DFT results

Q: What does r2SCAN give for the (120) facet of Sc5Te4 (space group No. 87)?
A: The electron work function is 3.25 eV.